Computed values

formula  symmetry  functional  remark  result
AgCo2Zr2  Immm  PBEsol  -  magnetic moment 0.22 μB per formula unit
AlNi3O6  R3  r2SCANh  the magnetic order is undecided  magnetic moment 0.00 μB/formula unit
Li3AuC4  R32  r2SCAN  -  magnetic moment 0.00 μB per formula unit
PdBe3B  R3m  r2SCAN  -  total spin moment 0.00 μB/formula unit
rubidium hexachlorotechnetate  Fm-3m  r2SCAN+rVV10  -  magnetic moment per formula unit 0.00 μB
NbLa3S5  Cm  r2SCAN+rVV10  -  magnetic moment 0.00 μB/formula unit
PbTl4Te3  I4/mcm  r2SCANh  -  total spin moment 0.00 μB/formula unit
CaNi2Sn2O7  I4/mmm  LDA  not the ground state  net magnetic moment 3.48 μB per formula unit
Y2TiO7  Pnma  r2SCAN+rVV10  -  net magnetisation per formula unit 0.00 Bohr magnetons
Be2BaO3  R-3m  r2SCAN+rVV10  -  total spin moment 0.00 μB/formula unit
Co7Ge  Cmmm  r2SCAN  -  total magnetic moment 12.09 μB per formula unit
Al3In2CuO8  Cm  LDA  -  net magnetic moment 0.07 μB per formula unit